First-principles data

Formula	Functional	Remark	Static permittivity of the film's bulk crystal along the normal	Electronic permittivity of the film's bulk crystal along the normal
triclinic HfZrO4(101)/tetragonal TiAl(001) interface, which rearranged	r2SCAN+rVV10	this method missed its lab check	17.3	4.57